Computed values

BaTe3 in P-421m, As on Te's site, site 2c at 0 0.5 0.12
functional: r2SCAN+rVV10 with HSE06 band edges
remark: further charges may be stable
transition level above valence band (+1/-1): 0.58 eV
transition level below conduction band (+1/-1): 0.92 eV

chalcopyrite BeSnP<sub>2</sub>, Sn-on-Be antisite
functional: HSE06 hybrid DFT
remark: further charges may be stable
transition level above valence band (+2/+1): 1.50 eV
transition level below conduction band (+2/+1): 0.14 eV
transition level above valence band (+1/0): 1.61 eV
transition level below conduction band (+1/0): 0.04 eV

HfGe2O6 in C2/c, O vacancy, site 8f at 0.13 0.49 0.95
functional: HSE06 hybrid DFT
remark: further charges may be stable
transition level above valence band (+2/0): 2.99 eV
transition level below conduction band (+2/0): 2.98 eV
transition level above valence band (0/-2): 5.06 eV
transition level below conduction band (0/-2): 0.90 eV

lithium orthoniobate in P2/c, Li-on-Nb antisite
functional: HSE06 hybrid DFT
remark: further charges may be stable
transition level above valence band (-2/-4): 2.98 eV
transition level below conduction band (-2/-4): 2.50 eV

Ba<sub>2</sub>TiOF<sub>6</sub> in Cc, Ba vacancy, at (0, 0.12, 0), Wyckoff 4a
functional: DD-RSH-CAM
transition level above valence band (+2/+1): 2.14 eV
transition level below conduction band (+2/+1): 6.61 eV
transition level above valence band (+1/0): 3.59 eV
transition level below conduction band (+1/0): 5.16 eV
transition level above valence band (0/-1): 3.73 eV
transition level below conduction band (0/-1): 5.02 eV

AgCu<sub>2</sub>PS<sub>4</sub> in Pmn2<sub>1</sub>, Mg substitutional on Cu
functional: r2SCAN with HSE06 band edges
remark: further charges may be stable
transition level above valence band (+1/-1): 1.98 eV
transition level below conduction band (+1/-1): 0.44 eV

cobalt diphosphide in P2<sub>1</sub>/c, Se substitutional on P, 4e site (0.34, 0.63, 0.13)
functional: r2SCAN with HSE06 band edges
transition level above valence band (+1/0): 0.75 eV
transition level below conduction band (+1/0): 0.02 eV

amorphous Ta<sub>2</sub>O<sub>5</sub>, As substitutional on Ta, site-averaged
functional: r2SCAN meta-GGA
remark: the same calculation in HSE06 failed its lab check; a learned potential made the glass
transition level above valence band (+1/0): 0.30 eV
transition level above valence band (0/-1): 2.84 eV
transition level above valence band (-1/-2): 1.43 eV
transition level above valence band (0/-2): 2.13 eV